Simulation summary

According to r²SCAN, TlF (No. 59) has a net magnetic moment of 0.00 μB per atom.

At the PBE level, Zr2Fe3Si (No. 166) shows a net magnetic moment of 0.67 μB per atom.

According to r²SCAN, PbP (No. 51) has a net magnetic moment of 0.00 μB per atom.

At the r2SCAN+rVV10 level, Rb2Ba2Pt (No. 166) shows a net magnetic moment of 0.00 μB per atom.

According to r²SCAN, BAsS4 (I-4) has a net magnetic moment of 0.00 μB per atom.

At the r²SCAN level, YOsB2 (Pnma) shows a net magnetic moment of 0.00 μB per atom.

According to r²SCAN, TaAu2 (No. 71) has a net magnetic moment of 0.00 μB per atom.

At the r²SCAN level, KMn2CuAs2 (No. 139) shows a net magnetic moment of 0.00 μB per atom.

At the r²SCAN level, BeUN2 (Cmcm) shows a net magnetic moment of 0.00 μB per atom.

At the r²SCAN level, EuAuSi (No. 194) shows a net magnetic moment of 0.00 μB per atom.

At the r²SCAN level, CsBi3O5 (No. 160) shows a net magnetic moment of 0.00 μB per atom.

According to LDA, TaNi3 (No. 139) (lattice parameters set to TaPd3 values) has a net magnetic moment of 0.00 μB per atom.

According to r²SCAN, Ta2As (No. 62) has a net magnetic moment of 0.00 μB per atom.

According to r²SCAN, Nb3Hg (No. 223) (remark: the magnetic order is undecided) has a net magnetic moment of 0.21 μB per atom.

At the r²SCAN level, LiRuSi (No. 129) shows a net magnetic moment of 0.00 μB per atom.

According to r²SCAN, Ca2Cu2P2H (No. 187) has a net magnetic moment of 0.00 μB per atom.

At the r2SCAN+rVV10 level, Sn2SiO4 (No. 63) shows a net magnetic moment of 0.00 μB per atom.

According to r2SCAN+rVV10, PbHf2N3 (No. 164) has a net magnetic moment of 0.00 μB per atom.

At the r2SCAN+D4 level, GaI3 (No. 121) shows a net magnetic moment of 0.00 μB per atom.

According to r2SCAN+rVV10, K5CoO2Te (No. 123) has a net magnetic moment of 0.00 μB per atom.

At the r2SCAN+U+rVV10 level, FeZrCl6 (No. 15) (remark: the magnetic order is undecided) shows a net magnetic moment of 0.00 μB per atom.

At the r²SCAN level, LiPt3 (No. 187) (remark: the magnetic order is undecided) shows a net magnetic moment of 0.00 μB per atom.

According to r2SCAN+rVV10, BaNbS3 (P63/mmc) has a net magnetic moment of 0.00 μB per atom.

According to r²SCAN, ScPdH3 (No. 63) has a net magnetic moment of 0.00 μB per atom.

At the r2SCAN+rVV10 level, Fr2CdPbPo4 (C2) shows a net magnetic moment of 0.00 μB per atom.

According to r2SCAN+rVV10, TlLuHgTe3 (No. 63) has a net magnetic moment of 0.00 μB per atom.

According to r²SCAN, BaMgMnBi2 (P-3m1) has a net magnetic moment of 0.00 μB per atom.

According to PBE, a (001)-oriented surface of Co2Cu (No. 10) (6.2 Å slab) has a net magnetic moment of 1.16 μB per atom.

At the r²SCAN level, NaCaHF2 (No. 166) shows a net magnetic moment of 0.00 μB per atom.

At the r²SCAN level, Th5O8Se2 (No. 139) shows a net magnetic moment of 0.00 μB per atom.

According to r²SCAN, PdPtAu (No. 129) has a net magnetic moment of 0.00 μB per atom.

At the r2SCAN+U level, Mg2NiO3 (No. 71) shows a net magnetic moment of 0.00 μB per atom.